First-principles data

crystal  space group  system  functional  remark  result
Al$_3$ZnLa  I4mm, tetragonal  -  DFT (r2SCAN)  -  Fermi-level DOS projected onto La 5d orbitals (per eV per La atom) 0.39; Fermi-level DOS projected onto La 4f orbitals (per eV per La atom) 0.11; Fermi-level DOS projected onto Zn 3d orbitals (per eV per Zn atom) 0.009; Fermi-level DOS projected onto Al 3p orbitals (per eV per Al atom) 0.17
tetragonal ZrO$_2$(001)/spinel MgSc$_2$S$_4$(110) heterojunction  -  -  r²SCAN+rVV10 with HSE06 band edges  -  ΔE$_v$ (ZrO$_2$ relative to MgSc$_2$S$_4$) -2.86 eV; ΔE$_c$ (ZrO$_2$ relative to MgSc$_2$S$_4$) 0.221 eV
TiBi$_3$Ag$_3$S$_8$  R$\bar{3}$m, rhombohedral  -  DFT (r2SCAN)  -  cell volume per atom 23 Å³/atom
wurtzite GaN  P63mc  Be on Ga's site next to a vacancy of Ga  DFT (r2SCAN)  Be_Ga–v_Ga(+1) can rearrange into a lower defect; the host may rearrange around Be_Ga–v_Ga(+1); Be_Ga–v_Ga(0) can rearrange into a lower defect; Be_Ga–v_Ga can rearrange into a lower defect  E(0/+1) - E$_{VBM}$ -0.25 eV
SrMg(CO3)2  R-3  at 300 K  DFT (r2SCAN)  -  median free path of the heat carriers 4.9 nm; median group velocity of heat-carrying phonons 3.0 km/s
PbZn3SeTe3  Pmm2  -  DFT (LDA)  -  E$_{form}$ -0.3 eV/atom
Cs4K3NaF8  R-3m  -  DFT (r2SCAN)  -  V$_{zz}$ at the K nucleus 2.29 ×10²¹ V/m²; (V$_{xx}$ − V$_{yy}$)/V$_{zz}$ at the K site 0.33; magnitude of C$_Q$(K) 3.34 MHz; frequency of the uppermost K NQR line 1.70 MHz; V$_{zz}$ at the Na nucleus 0.48 ×10²¹ V/m²; (V$_{xx}$ − V$_{yy}$)/V$_{zz}$ at the Na site 0.00
BiSnIn$_6$  P4/mmm, tetragonal  -  DFT (r2SCAN)  -  intraband plasma frequency 7.74 eV; root mean square (RMS) electron velocity on the Fermi surface 11.6 ×10⁵ m/s; interconnect figure of merit ρλ 10.1 ×10⁻¹⁶ Ω m²; minimum plasma frequency 7.06 eV; maximum plasma frequency 8.06 eV; ρλ product along the best axis 9.57 ×10⁻¹⁶ Ω m²
(NH$_4$)$_3$KCu$_2$Cl$_8$·4H$_2$O  P$\bar{4}$, tetragonal  -  hybrid DFT (HSE06)  -  calculated smallest direct gap 3.89 eV
Sr8RuPt3  Pm-3m  -  hybrid DFT (HSE06)  -  cell volume per atom 34 Å³/atom
NaLi2AsO4  Pmn21  -  DFT (r2SCAN)  -  maximum thickness-shear electromechanical coupling coefficient k² 12.1 %; largest thin-film piezoelectric coefficient e$_{31}$,f 0.76 C/m2; maximum harvesting FOM (e$_{31}$,f)²/(ε_0ε_r) 9.9 GPa
Hf2CoRh  P4/mmm  -  DFT (r2SCAN)  -  calculated E$_g$^SOC 0.00 eV
Ni$_3$Te$_2$Se$_4$  C2/m, monoclinic  -  DFT (r2SCAN)  -  density of states at the Fermi level 0.35 per eV per atom
Al$_2$Ga$_9$Y$_3$  Immm, orthorhombic  -  DFT (r2SCAN)  -  hyperbolic window width 0.00 eV; mean interband ε″ (800–2500 nm) 66
C$_{11}$H$_9$CuN$_2$O$_6$P  P$\bar{1}$, triclinic  -  r²SCAN+rVV10  -  Cu–O nearest-neighbor distance 1.92 Å
Pd$_2$ZrLa  P4/mmm, tetragonal  -  DFT-PBEsol  without LO-TO splitting  highest Γ-point phonon frequency 178 cm⁻¹
GaZnLa$_3$Se$_7$  P6$_3$, hexagonal  Ga-site vacancy (V$_{Ga}$)  r²SCAN+rVV10 with HSE06 band edges  further charges may be stable  zero-phonon line for electron capture in charge state -2 1.32 eV; Franck-Condon shift d$_{FC}$ for capture of an electron by a center of charge -2 0.42 eV; average phonon energy for electron capture in charge state -2 16 meV; lower-bound estimate of the Huang–Rhys parameter S for electron trapping in charge state -2 27.2; classical energy barrier to non-radiative electron capture by the defect in charge state -2 0.47 eV; PL peak position for radiative electron capture by the -2 charge state 0.90 eV
Ag16SiGe  C2/m  -  PET-OMat-S (machine-learned potential)  -  E$_{form}$ 0.1 eV/atom
ZrSn2SiO8  Cmm2  -  DFT (LDA)  -  electron effective mass 0.34 mₑ
CoZnSi$_2$O$_6$  C2/c, monoclinic  evaluated at temperature T = 300 K  r²SCAN+U  -  lattice contribution to the thermal conductivity parallel to a 4.4 W/mK; phonon thermal conductivity along b 4.7 W/mK; c-axis phonon thermal conductivity k$_{ph}$ 7.8 W/mK
InMnLiCl$_6$  P4$_2$nm, tetragonal  -  r²SCAN+U  -  number of electrons in occupied 3d states per Mn atom 5.2; occupied Mn 3d band center relative to the valence band maximum -2.60 eV; number of electrons in occupied 5s states per In atom 0.8; occupied In 5s band center relative to the valence band maximum -6.64 eV; number of electrons in occupied 5p states per In atom 1.4; number of electrons in occupied 3p states per Cl atom 5.6
amorphous Ge0.5Ti0.5O1.45N0.36 on Si  -  -  DFT (r2SCAN)  a learned potential made the glass; this method failed its lab check  ρ (insulator) 3.577 g cm⁻³; high-frequency dielectric constant of the insulator 3.933
cubic CuI(110)/cubic InAs(110) heterojunction, coincidence cell 2  -  -  r²SCAN+rVV10  this method missed its lab check  ΔE$_v$ (CuI relative to InAs) 0.53 eV; ΔE$_c$ (CuI relative to InAs) 2.04 eV
Al$_2$TlIn$_2$Sb$_5$  Imm2, orthorhombic  at a pressure of 6 GPa  DFT (r2SCAN)  -  unit-cell edge length a 4.397 Å; cell length b 21.98 Å; c lattice constant 6.188 Å; density 6.091 g cm⁻³; mean NN distance 2.651 Å; shortest Sb–neighbor distance in the first coordination shell 2.585 Å